Computed values

Crystal; Method; Average phonon frequency of the Tm atoms [cm^-1]; Average phonon frequency of the Nb atoms [cm^-1]; Average phonon frequency of the O atoms [cm^-1]
M-fergusonite NbTmO4; r2SCAN; 134; 266; 450